First-principles data

- InGaAsP in P3m1, trigonal: DFT-PBE cell volume 100.5 Å³, number of atoms in the cell 4
- Cs2BiCrS4 in R-3m, rhombohedral: r2SCAN+rVV10 cell volume (hexagonal axes, Z = 3) 629.5 Å³